At the r2SCAN meta-GGA level, Ni3Rh2CdGa4Pb [P4/nmm] shows a total magnetic moment per atom of 0.00 μ_B/atom. At the TM level, FePtNi [Amm2] shows a total magnetic moment per atom of 1.31 μ_B/atom. At the r2SCAN meta-GGA level, Rh3AuZn4 [Pmmm] shows a total magnetic moment per atom of 0.00 μ_B/atom. At the r2SCAN meta-GGA level, La₂WO₅ [C2/m] shows a total magnetic moment per atom of 0.00 μ_B/atom. At the r2SCAN meta-GGA level, Ba₂NiZnN [P4/mmm] shows a total magnetic moment per atom of 0.00 μ_B/atom. At the r2SCAN meta-GGA level, Ca₂ThPuN₄ [P2/m] shows a total magnetic moment per atom of 0.00 μ_B/atom. According to r2SCAN meta-GGA, GaAl₂SI₅ [P1̄] has a total magnetic moment per atom of 0.00 μ_B/atom. At the r2SCAN+U level, Li₂₄Mn₇Cr₅O₃₆ [P1] (remark: the magnetic order is undecided) shows a total magnetic moment per atom of 0.43 μ_B/atom. According to r2SCAN meta-GGA, CoIn₈ [P6̄2m] has a total magnetic moment per atom of 0.00 μ_B/atom. According to HSEsol, Ba7B4S13 [C2/c] has a total magnetic moment per atom of 0.00 μ_B/atom. According to r2SCAN meta-GGA, LaCo₂Ga₂ [P4/nmm] has a total magnetic moment per atom of 0.00 μ_B/atom. According to r2SCAN meta-GGA, cubic dizirconium carbide has a total magnetic moment per atom of 0.00 μ_B/atom. At the r2SCAN meta-GGA level, Ca2AlCoO5 [P1] (remark: not the ground state) shows a total magnetic moment per atom of 0.33 μ_B/atom. At the r2SCAN+U level, CuPdTeO6 [C2/c] shows a total magnetic moment per atom of 0.00 μ_B/atom. At the r2SCAN meta-GGA level, Zr2Mo6N3 [Pmma] shows a total magnetic moment per atom of 0.00 μ_B/atom. According to r2SCAN+rVV10, Gd₅CoSb₂ [Pnma] has a total magnetic moment per atom of 4.85 μ_B/atom. At the r2SCAN+rVV10 level, C₄H₁₂Br₄CuN₂ [C2/c] shows a total magnetic moment per atom of 0.00 μ_B/atom. According to r2SCAN meta-GGA, MnPd₆In₅ [Cmmm] has a total magnetic moment per atom of 0.37 μ_B/atom. According to r2SCAN meta-GGA, Np₃Ni₈Zn [R3̄m] has a total magnetic moment per atom of 0.00 μ_B/atom. At the r2SCAN+rVV10 level, ordered CdSe₀.₅S₀.₅ [P3m1] shows a total magnetic moment per atom of 0.00 μ_B/atom. At the r2SCAN+rVV10 level, Sr₂ZnAl [R3m] shows a total magnetic moment per atom of 0.04 μ_B/atom. According to r2SCAN+rVV10, NaGaSe2 [I4/mcm] has a total magnetic moment per atom of 0.00 μ_B/atom. According to vdW-DF3-opt2, YTe₂Se [Cmcm] has a total magnetic moment per atom of 0.00 μ_B/atom. At the r2SCAN meta-GGA level, Cs2Sr2NpO6 [C2/m] shows a total magnetic moment per atom of 0.09 μ_B/atom.